CaCoNiGe₂ (I-4m2, #119) by r2SCAN meta-GGA -> shear modulus 57.6 GPa, Young's modulus 144 GPa, lateral contraction ratio ν 0.25, ρ_calc 6.15 g/cm^3, bulk modulus B 94.5 GPa, A_U 0.16
Ba3Al2S6 (C2/c) by r²SCAN+rVV10 -> hole mass 6° off the c-axis 0.93 m_0, effective hole mass parallel to b 3.2 m_0, m_h* (6° from a*) 5.5 m_0
ordered Hf₀.₂₅Zr₀.₇₅S₂ (R-3m, #166), holes by HSE06 + SOC -> S at carrier concentration 1e+18 cm⁻³ and T = 900 K 726 uV/K, S at carrier concentration 1e+19 cm⁻³ and T = 900 K 528 uV/K, S at carrier concentration 1e+20 cm⁻³ and T = 900 K 330 uV/K, S at carrier concentration 1e+21 cm⁻³ and T = 900 K 145 uV/K
Ge₃Sn₂C₃ (P-6m2, #187) by DFT-LDA (remark: doubtful: it includes the strain energy of another functional's geometry) -> E_f 1.8 eV/atom
WCoB (013) surface (Pnma, #62), non-spin-polarized by r2SCAN meta-GGA -> workfunction 4.8 eV
TiAu2 (I4/mmm) by LAK -> lattice parameter a 3.484 Å, c-axis lattice parameter 8.810 Å [experimental value: a = 3.419 Å]
YCuMgO3 (P21/c) by r2SCAN meta-GGA -> mean atomic volume 14 A^3/atom
PtAu₅ (010) surface (Cmmm, #65), 11.9 Å thick by PET-OMat-S (machine-learned potential) -> γ_surf 0.9 J/m^2